Computed values

## Zr₄GaCo (space group I422, #97)
HSE06 results
unit-cell volume (Z = 2): 229.5 Å³